Computed values

Crystal, Space group, Functional, Result
AgMgCrF₆, P3̄1c, r2SCAN+U, electron density of states mass 11 m_e; effective density of conduction states at 300 K 9.3e+20 per cm³; distance to the next conduction band of its spin 0.00 eV; distance to the conduction bottom of the other spin 0.40 eV; hole mass 10 m_e; hole density of states mass 13 m_e
La₂YScSe₆, P2₁/c, r2SCAN+rVV10, "rms displacement at 298 K (Sc, a) 0.100 Å; rms displacement at 298 K (Sc, b) 0.091 Å; rms displacement at 298 K (Sc, c) 0.092 Å; rms displacement at 298 K (Se, a) 0.110 Å; rms displacement at 298 K (Se, b) 0.099 Å; rms displacement at 298 K (Se, c) 0.109 Å"